Simulation summary

compound, symmetry, method, height of the branch point above the valence-band top [eV]
CdBeS2, Pna2_1, an estimate of the branch point (r2SCAN), 1.66